Computed values

With v2-sregTM, we obtain for ErSH (P-6m2) a magnetic moment of 1.00 μB/atom.

With DFT (LDA), we obtain for SrMgZn2(11-20) surface (R-3m) (4.6 Å slab) a D(E) averaged from about 0.2 eV below to about 0.2 eV above E_F of 0.698 states/eV per atom.

Calculations on Au3Sn3Sb (P2_1/m) with DFT-r2SCAN yield a bulk resistivity times mean free path along the axis where the product is largest of 31.8 ×10⁻¹⁶ Ω m².

With DFT-r2SCAN, we obtain for Mg3PtAu2 (P4/mmm) a D(E) averaged from about 0.2 eV below to about 0.2 eV above E_F of 0.302 states/eV per atom.

With DFT-r2SCAN, we obtain for NaPt4Ga2 (P4_2/mnm) a volume per atom of 17.0 Å3/atom.

With r2SCAN+rVV10 and HSE06, we obtain for MnS6F2 (C2/m) a band center of the strongest IR absorption of 232 cm^-1, an integrated IR intensity (strongest peak) of 467 km/mol, an IR intensity summed over all modes of 1332 km/mol and a highest polar LO phonon frequency of 473 cm^-1.

With DFT-r2SCAN, we obtain for WPt3 (Pmmn) (remark: metallic, and in good metals electrons carry most of the heat) a B/G ratio of 2.73, a longitudinal elastic wave velocity (v_l) of 4.66 km s⁻¹, a v_t of 2.31 km s⁻¹, a v_m of 2.59 km s⁻¹, a Debye temperature of 312 K and a κ_ph,min of 0.84 W/m·K.

With r2SCAN+rVV10, we obtain for Er(NO3)3 (P2_1/c) an electron effective mass along [010] of 2.6 m_e, a m_e* along c of 3.3 m_e and an effective electron mass along a* of 24 m_e.

With DFT (LDA), we obtain for Au5Co (Cmmm) (spins ferromagnetic) a D(E) averaged from about 0.4 eV below to about 0.4 eV above E_F of 0.955 states/eV per atom, a spin polarization near the Fermi level of -69.42 % and a highest spin magnetic moment among all atomic sites of 1.645 μ_B.

Calculations on Sr3H5F (Cmcm) with DFT-r2SCAN yield an electron effective mass m_n* (density of states) of 0.56 m_e, a 300 K effective density of conduction-band states N_C of 1e+19 cm^-3, an energy separation to the next conduction band of 1.18 eV, an effective mass of holes of 0.67 m_e, a hole density-of-states effective mass of 2.0 m_e and an effective density of states for holes at T = 300 K of 6.8e+19 cm^-3.

With MS-B86bl, we obtain for PdNi4Ag (F-43m) (on the lattice of PdCu4Ag) a magnetic moment of 0.44 μB/atom.

With DFT-PBEsol, we obtain for CdPbF6 (R-3) (+3% biaxial strain in the (0001) plane, other dimensions held) (remark: without LO-TO splitting) an ω_max(Γ) of 522 cm^-1.

Calculations on SbF4 (P2_1/c) with r2SCAN+rVV10 yield an energy above the convex hull of 0.0 meV/atom, a cohesion energy of 3.77 eV atom⁻¹, a ρ_calc of 4.35 g cm⁻³ and an E_form (SOC) of -2.494 eV atom⁻¹.

With PET-MAD-S 1.6 (machine-learned potential), we obtain for As_Ge in Sr2Au4Al3Ge (P-4m2) (substituted fraction x = 1/4) an energy of substitution of -0.14 eV.

With r2SCAN+rVV10, we obtain for 46.7In2O3·20Ga2O3·33.3ZnO glass (remark: a learned potential made the glass) a density d of 6.25 g cm⁻³.

With rVV10, we obtain for a sheet of LaTe2S (Cmcm) (2L) a D(E) averaged from about 0.2 eV below to about 0.2 eV above E_F of 0.187 states/eV per atom.